At the r2SCAN+rVV10 level, trigonal KCeHgCl6 (P-31c, #163) shows a sizes of spin moments (with spin-orbit coupling, Ce) of 0.98 μB.

According to r2SCAN+rVV10, Rb2Cu2NpTe4 (C2/m) has a sizes of spin moments (with spin-orbit coupling, Np) of 3.19 μB.

According to r2SCAN, monoclinic NpP2ClO8 (C2/m, #12) has a sizes of spin moments (with spin-orbit coupling, Np) of 1.68 μB.

At the r2SCAN+U level, monoclinic TlNi3O6 (C2/m, #12) shows a sizes of spin moments (with spin-orbit coupling, Ni) of 0.98 μB and a net spin moment (with spin-orbit coupling) of 3.00 μB per formula unit.

According to r2SCAN+U, monoclinic Yb2NiIrO6 (C2/m, #12) has a sizes of spin moments (with spin-orbit coupling, Yb) of 0.67 μB, a sizes of spin moments (with spin-orbit coupling, Ni) of 1.64 μB, a sizes of spin moments (with spin-orbit coupling, Ir) of 0.47 μB and a net spin moment (with spin-orbit coupling) of 0.57 μB per formula unit.

At the r2SCAN level, Fe3Pt (Cmcm) shows a sizes of spin moments (with spin-orbit coupling, Fe) of 3.04 μB, a sizes of spin moments (with spin-orbit coupling, Pt) of 0.53 μB and a net spin moment (with spin-orbit coupling) of 9.29 μB per formula unit.

At the r2SCAN+U level, trigonal LaCrTaO6 (P-31c, #163) shows a sizes of spin moments (with spin-orbit coupling, Cr) of 1.70 μB and a net spin moment (with spin-orbit coupling) of 2.00 μB per formula unit.

According to r2SCAN, tetragonal CrNi15Sb4 (P4/mmm, #123) has a sizes of spin moments (with spin-orbit coupling, Cr) of 2.66 μB and a net spin moment (with spin-orbit coupling) of 4.16 μB per formula unit.

According to r2SCAN, hexagonal TiSnS2 (P63/mmc, #194) has a sizes of spin moments (with spin-orbit coupling, Ti) of 0.57 μB and a net spin moment (with spin-orbit coupling) of 0.79 μB per formula unit.

According to r2SCAN+rVV10, monoclinic K2USnTe4 (P2/m, #10) has a sizes of spin moments (with spin-orbit coupling, U) of 2.05 μB.

At the r2SCAN level, cubic YNiRhSn (F-43m, #216) shows a sizes of spin moments (with spin-orbit coupling, Ni) of 0.29 μB.

At the r2SCAN level, Fe2NiPt4Cu (P4mm) shows a sizes of spin moments (with spin-orbit coupling, Fe) of 3.29 μB, a sizes of spin moments (with spin-orbit coupling, Ni) of 1.01 μB and a net spin moment (with spin-orbit coupling) of 8.62 μB per formula unit.

At the r2SCAN level, cubic Ra2AmNbO6 (Fm-3m, #225) shows a sizes of spin moments (with spin-orbit coupling, Am) of 5.07 μB and a net spin moment (with spin-orbit coupling) of 5.82 μB per formula unit.

According to r2SCAN+rVV10, trigonal PbInNpBr6 (P-31c, #163) has a sizes of spin moments (with spin-orbit coupling, Np) of 3.63 μB.

At the r2SCAN level, CeNpS4 (P4/mmm) shows a sizes of spin moments (with spin-orbit coupling, Np) of 2.79 μB.

At the r2SCAN level, tetragonal ScFe2Pt9 (P4/mmm, #123) shows a sizes of spin moments (with spin-orbit coupling, Fe) of 3.61 μB.

At the r2SCAN+rVV10 level, K3USn2Te6 (C2/m) shows a sizes of spin moments (with spin-orbit coupling, U) of 1.58 μB.

At the r2SCAN+rVV10 level, monoclinic Pb2InNpCl8 (P2/m, #10) shows a sizes of spin moments (with spin-orbit coupling, Np) of 3.54 μB and a net spin moment (with spin-orbit coupling) of 3.87 μB per formula unit.

According to r2SCAN, MoMnIrSi (F-43m) has a sizes of spin moments (with spin-orbit coupling, Mo) of 0.80 μB, a sizes of spin moments (with spin-orbit coupling, Mn) of 3.03 μB and a net spin moment (with spin-orbit coupling) of 2.08 μB per formula unit.

At the r2SCAN level, Yb4Cu2Sn5 (Pmmn) shows a sizes of spin moments (with spin-orbit coupling, Yb) of 0.12 μB.

At the r2SCAN+U level, GaTaVO6 (P42nm) shows a sizes of spin moments (with spin-orbit coupling, V) of 0.82 μB.

According to r2SCAN, CsCl-type MnHg has a sizes of spin moments (with spin-orbit coupling, Mn) of 4.25 μB.

According to r2SCAN+U, monoclinic Zn2MnWO6 (P21/c, #14) has a sizes of spin moments (with spin-orbit coupling, Mn) of 4.11 μB.

At the r2SCAN+U+rVV10 level, Na2PbVBr6 (R3) shows a sizes of spin moments (with spin-orbit coupling, V) of 2.60 μB and a net spin moment (with spin-orbit coupling) of 3.00 μB per formula unit.

According to r2SCAN+rVV10, monoclinic TaVTe4 (P2/m, #10) has a sizes of spin moments (with spin-orbit coupling, V) of 1.85 μB.

At the r2SCAN+U level, cubic AlPuF6 (Fm-3m, #225) shows a sizes of spin moments (with spin-orbit coupling, Pu) of 4.25 μB and a net spin moment (with spin-orbit coupling) of 4.85 μB per formula unit.

According to r2SCAN+U, SrGaUO5 (C2/c) has a sizes of spin moments (with spin-orbit coupling, U) of 0.83 μB.

According to r2SCAN, tetragonal VPd2Pt9 (P4/mmm, #123) has a sizes of spin moments (with spin-orbit coupling, V) of 1.33 μB and a net spin moment (with spin-orbit coupling) of 0.75 μB per formula unit.

According to r2SCAN+U+rVV10, triclinic K2PbCrCl6 (P-1, #2) has a sizes of spin moments (with spin-orbit coupling, Cr) of 3.42 μB.

At the r2SCAN level, Na3US4 (Cmmm) shows a sizes of spin moments (with spin-orbit coupling, U) of 1.07 μB.

According to r2SCAN, orthorhombic Fe5Ir6Ga (Cmmm, #65) has a sizes of spin moments (with spin-orbit coupling, Fe) of 3.35 μB and a sizes of spin moments (with spin-orbit coupling, Ir) of 0.15 μB.

According to r2SCAN+rVV10, tetragonal Ga2SbS4 (I4/m, #87) has a sizes of spin moments (with spin-orbit coupling, Sb) of 0.35 μB.